Crystal, Space group, measured, Functional, Bulk modulus [GPa]
TiAl, I41/amd, "TiAl (γ, P4/mmm): bulk modulus 111 GPa", r²SCAN, 120
Y5Zr3N8, R-3m, -, r²SCAN, 204
ZnSnTeO6, P321, -, r²SCAN, 160
YTiCu6, Pmm2, -, PBEsol, 118